## TlRbPb2I6 (space group P4/mmm)
PBEsol results
unit cell volume: 480.1 Å³
number of atoms in the cell: 10

## Al₃GaPAs₃ (space group R3m, rhombohedral)
GFN1-xTB (tight binding) results
volume of the conventional unit cell (hexagonal axes): 527.0 Å³
number of formula units Z: 3

## InAl₆Sb₇ (space group R3, rhombohedral)
LDA results
unit-cell volume (hexagonal axes, Z = 3): 1222 Å³

## In2BiSbO8 (space group Immm)
HISS+SOC results
cell volume V: 297.8 Å³
number of atoms in the cell: 24